| compound | symmetry | theory | Sommerfeld coefficient γ [mJ/(mol K²)] |
|---|---|---|---|
| trigonal Sn<sub>3</sub>NbSe<sub>8</sub> | P3m1, trigonal | PBEsol+DMFT | 10.36 |